First-principles data

Calculations on AgCo<sub>2</sub>Cu (P-6m2) with PET-OMat-S (machine-learned potential) yield a volume of the unit cell (4 atoms) of 52.01 Å³. Calculations on chromium aluminium carbide MAX phase with PBE yield a volume of the unit cell of 89.28 Å³ and a number of atoms in the cell of 8. Calculations on wurtzite aluminium antimonide with LAK yield a volume of the unit cell of 123.1 Å³ and a number of atoms in the cell of 4. Calculations on GaInTe<sub>5</sub> (I-4) with PBEsol yield a volume of the unit cell (Z = 2) of 440.7 Å³. Calculations on CsKHg2F6 (P63/mmc) with r2SCAN yield a volume of the unit cell (20 atoms) of 395.0 Å³. With HSE06, we obtain for ζ-C<sub>3</sub>Nb<sub>4</sub> a volume of the unit cell (hexagonal axes) of 257.7 Å³, a number of atoms in the cell of 21 and a volume per atom of 12.27 Å³. Calculations on NaPZn (P4/nmm) with LAK yield a volume of the unit cell of 113.0 Å³ and a number of atoms in the cell of 6. Calculations on Cs2LiAgF6 (P-3m1) with r2SCAN yield a volume of the unit cell (Z = 1) of 178.4 Å³ and a volume per atom of 17.84 Å³. With LDA, we obtain for GaN<sub>2</sub>Y (P3m1) a volume of the unit cell of 56.98 Å³ and a number of atoms in the cell of 4. Calculations on F<sub>6</sub>InLiNa<sub>2</sub> (Fm-3m) with PET-OMAD-S (machine-learned potential) yield a volume of the unit cell of 523.1 Å³, a number of atoms in the cell of 40 and a volume per atom of 13.08 Å³. Calculations on Ge<sub>7</sub>Sn (P-4m2) with MACE-MPA-0 (machine-learned potential) yield a volume of the unit cell of 197.6 Å³ and a number of formula units Z of 1. With PBE+U, we obtain for Lu<sub>3</sub>O<sub>14</sub>Sb<sub>3</sub>V<sub>2</sub> (C2) a volume of the unit cell of 542.5 Å³ and a number of formula units Z of 2. Calculations on Co<sub>4</sub>TiW (F-43m) with MACE-MPA-0 (machine-learned potential) yield a volume of the unit cell (24 atoms) of 293.2 Å³. With PET-OMat-S (machine-learned potential), we obtain for NaO<sub>2</sub>Rh (R3m) a volume of the unit cell (hexagonal axes, 12 atoms) of 137.4 Å³. Calculations on Ga<sub>2</sub>GeO (Fdd2) with PBEsol yield a volume of the unit cell of 543.2 Å³ and a number of formula units Z of 8. Calculations on zinc monoxide (ZnO) with r2SCAN yield a volume of the unit cell (4 atoms) of 47.23 Å³ and a volume per atom of 11.81 Å³. Calculations on Co<sub>3</sub>Li<sub>4</sub>NiO<sub>8</sub> (R-3m) with PBEsol yield a volume of the unit cell (hexagonal axes, Z = 3) of 383.0 Å³ and a volume per atom of 7.979 Å³. Calculations on gallium monophosphide (GaP) with revPBE yield a volume of the unit cell of 170.3 Å³, a number of atoms in the cell of 8 and a volume per atom of 21.29 Å³. Calculations on Ag<sub>2</sub>CoZr<sub>2</sub> (I4/mmm) with r2SCAN yield a volume of the unit cell (Z = 2) of 180.0 Å³. With PBEsol, we obtain for Pb2SiGe3 (Imm2) a volume of the unit cell of 333.7 Å³ and a number of formula units Z of 2. Calculations on Tb2Fe12As7 (P-6) with r2SCAN yield a volume of the unit cell of 312.5 Å³ and a number of formula units Z of 1. Calculations on Sn3S2I2 (C2/m) with HSE06 yield a volume of the unit cell of 490.8 Å³, a number of atoms in the cell of 14 and a volume per atom of 35.06 Å³. Calculations on SnSi2 (Cm) with PBEsol yield a volume of the unit cell (24 atoms) of 583.7 Å³ and a volume per atom of 24.32 Å³. Calculations on IrPd<sub>3</sub>Zn<sub>4</sub> (P4/mmm) with PBEsol yield a volume of the unit cell of 109.0 Å³ and a number of formula units Z of 1.